Sb$_{2}$Se$_{3}$ (antimony selenide) in P2$_{1}$/m / r2SCAN+rVV10 / single-crystal elastic constant C46 13.9 GPa
C11H12ClFN2O2 in P-1 / r2SCAN+rVV10 / single-crystal elastic constant C11 19.0 GPa / single-crystal elastic constant C12 3.9 GPa / single-crystal elastic constant C13 7.8 GPa / single-crystal elastic constant C22 49.9 GPa / single-crystal elastic constant C23 8.5 GPa / single-crystal elastic constant C33 27.7 GPa
Ga$_{2}$Sc$_{4}$O in P2$_{1}$/m / DFT-r2SCAN / single-crystal elastic constant C44 56.0 GPa / single-crystal elastic constant C55 43.8 GPa / single-crystal elastic constant C66 31.3 GPa / single-crystal elastic constant C15 -31.1 GPa / single-crystal elastic constant C25 -4.4 GPa / single-crystal elastic constant C35 31.4 GPa
V7O13 in P1 / r2SCAN+U / single-crystal elastic constant C11 313 GPa / single-crystal elastic constant C12 142 GPa / single-crystal elastic constant C13 132 GPa / single-crystal elastic constant C22 365 GPa / single-crystal elastic constant C23 115 GPa / single-crystal elastic constant C33 322 GPa
C10H15CaNO9P2 in P-1, triclinic / r2SCAN+rVV10 / single-crystal elastic constant C44 4.1 GPa / single-crystal elastic constant C55 26.6 GPa / single-crystal elastic constant C66 9.7 GPa / single-crystal elastic constant C14 -2.7 GPa / single-crystal elastic constant C15 15.1 GPa / single-crystal elastic constant C16 -3.1 GPa
β-ReCl4 in P2/c / r2SCAN+rVV10 / single-crystal elastic constant C11 71.3 GPa / single-crystal elastic constant C12 8.9 GPa / single-crystal elastic constant C13 10.5 GPa / single-crystal elastic constant C22 23.9 GPa / single-crystal elastic constant C23 7.1 GPa / single-crystal elastic constant C33 26.7 GPa
CoNbSi in Pnma / DFT-r2SCAN / single-crystal elastic constant C11 407 GPa / single-crystal elastic constant C12 160 GPa / single-crystal elastic constant C13 134 GPa / single-crystal elastic constant C22 365 GPa / single-crystal elastic constant C23 175 GPa / single-crystal elastic constant C33 409 GPa
Cr$_{2}$CoSe$_{3}$S in Cm / DFT-r2SCAN / single-crystal elastic constant C44 61.4 GPa / single-crystal elastic constant C55 48.6 GPa / single-crystal elastic constant C66 29.9 GPa / single-crystal elastic constant C15 -5.1 GPa / single-crystal elastic constant C25 12.9 GPa / single-crystal elastic constant C35 3.7 GPa